DFT (r2SCAN) predicts that Co₂Al₂Ge (space group P3̄m1, No. 164) has a net magnetic moment of 0.00 μB/formula unit.
DFT (r2SCAN) gives O3-NaScO₂ a net magnetic moment of 0.00 μB/formula unit.
DFT-PBE predicts that HfMnGa₂ (space group Cmmm, No. 65) (remark: another spin order may be lower) has a net moment per formula unit of 2.43 μB.
DFT (r2SCAN) predicts that Mn2TiO7 (space group C2221) has a magnetic moment of 2.0 μB/formula unit.
DFT (r2SCAN) gives K₄PbF₆ (space group R3̄c, No. 167) a magnetic moment of 0.00 μB per formula unit.
r²SCAN+rVV10 gives Cs₂NaIrI₆ (space group Fm3̄m, No. 225) a magnetic moment of 0.00 μB per formula unit.
DFT (r2SCAN) predicts that Lu7InCr12O48 (space group C2) has a total magnetization of 0.00 μB per formula unit.
hybrid DFT (HSE06) gives Cu₂CrGeSe₄ (space group Pmn2₁, No. 31) (remark: another spin order may be lower) a magnetic moment of 4.0 μB/formula unit.
r²SCAN+U predicts that Ca₄V₃O₇ (space group R3̄m, No. 166) has a net magnetisation per formula unit of 0.00 μB.
DFT (LDA) gives CdCo₃Ge₂ (space group P6/mmm, No. 191) a magnetic moment of 0.36 μB per formula unit.
DFT (r2SCAN) gives GaVO₄ (space group Pa3̄, No. 205) a total spin moment of 0.00 μB/formula unit.
DFT (r2SCAN) predicts that Ca₂ZnRhO₅ (space group Cmc2₁, No. 36) has a total spin moment of 1.00 μB per formula unit.